Simulation summary

| Crystal | Symmetry | Method | Result |
|---|---|---|---|
| Ac2CuCoO6 | C2/m | r²SCAN+U | magnetic moment at the Cu site -0.85 Bohr magnetons; magnetic moment at the Co site 2.76 Bohr magnetons |
| inverse Heusler TiFe₂Co | - | r2SCAN | magnetic moment at the Ti site -0.74 Bohr magnetons; magnetic moment at the Co site 1.56 Bohr magnetons |
| monoclinic Eu1 Na4 Se6 Si2 | C2 | r²SCAN+rVV10 | magnetic moment at the Eu site 6.87 Bohr magnetons |
| NaRuO2 | C2/m | r2SCAN | magnetic moment at the Ru site 0.65 Bohr magnetons; magnetic moment at the O site 0.08 Bohr magnetons |